Formula  Space group  System  Method  Remark  Result
Sc4CSe3  Cmmm  -  LDA  -  density of states within about 0.2 eV of the Fermi level 0.389 states/eV per atom
CrIr3  Pm-3m  +1.5% shear strain between [110] and [001]  PBEsol  -  density of states within about 0.2 eV of the Fermi level 0.708 states/eV per atom; mean Fermi velocity 5.781 10⁵ m/s; spin polarisation near the Fermi level 39.21 %; largest spin moment on one atom 1.502 μB; energy relative to the unstrained cell 2.772 meV/atom; shear stress 4.433 GPa
NiYB$_{2}$  Amm2, No. 38  keeping the YNiC$_{2}$ lattice  HSE06  -  density of states within about 0.2 eV of the Fermi level 0.395 states/eV per atom; mean Fermi velocity 3.676 10⁵ m/s
Cu$_{2}$NiSc$_{3}$(010) slab  Cmmm, No. 65  d$_{slab}$ = 13.4 Å  r2SCAN  -  density of states within about 0.2 eV of the Fermi level 0.776 states/eV per atom
Ru$_{2}$TaTi$_{3}$  P4/mmm, No. 123  -  r2SCAN+SOC  -  density of states within about 0.2 eV of the Fermi level 0.632 states/eV per atom
Sn$_{8}$CoNi  C222, No. 21  keeping the NiAuSn$_{8}$ lattice  r2SCAN  -  density of states within about 0.2 eV of the Fermi level 0.475 states/eV per atom
NiCe  R$\bar{3}$m, No. 166  -  HSEsol+SOC  -  density of states within about 0.2 eV of the Fermi level 0.846 states/eV per atom; mean Fermi velocity 4.749 10⁵ m/s; energy relative to the Cmcm structure 442.7 meV/atom
Al$_{4}$PtRh$_{3}$(110) slab  P4/mmm, No. 123  d$_{slab}$ = 8.3 Å  r2SCAN  -  density of states within about 0.2 eV of the Fermi level 0.392 states/eV per atom
AlNi$_{4}$CuP  P4/mmm, No. 123  -  HSE06  -  density of states within about 0.2 eV of the Fermi level 0.334 states/eV per atom
Co3Si  Fm-3m  -  PBEsol  -  density of states within about 0.2 eV of the Fermi level 1.362 states/eV per atom; mean Fermi velocity 2.009 10⁵ m/s; spin polarisation near the Fermi level -68.90 %; largest spin moment on one atom 1.453 μB
Co$_{4}$NiGe$_{2}$  R$\bar{3}$m, No. 166  +1.5% biaxial strain in (0001), no Poisson relaxation  HSE06  -  density of states within about 0.2 eV of the Fermi level 0.418 states/eV per atom; spin polarisation near the Fermi level -47.62 %; largest spin moment on one atom 1.672 μB
SrAuGaN  P4/nmm  -  optB88-vdW  doubtful  density of states within about 0.2 eV of the Fermi level 0.265 states/eV per atom
ZnRu$_{4}$La$_{2}$Si$_{3}$  P$\bar{4}$m2, No. 115  -  r2SCAN+SOC  -  density of states within about 0.2 eV of the Fermi level 0.422 states/eV per atom
ZnRu$_{4}$Ni$_{2}$Hf  Amm2, No. 38  (001) plane strained biaxially by -2.25%  PBEsol  -  density of states within about 0.2 eV of the Fermi level 0.893 states/eV per atom; energy relative to the unstrained cell 15.16 meV/atom; mean in-plane stress, positive in tension -8.204 GPa
AlZnAuSc  -  (110)-cut slab, thickness ≈ 9 Å, Li substituted for the outermost Zn  HISS+SOC  -  density of states within about 0.2 eV of the Fermi level 0.401 states/eV per atom
TiV4W  F-43m  -  r2SCAN  -  density of states within about 0.2 eV of the Fermi level 1.612 states/eV per atom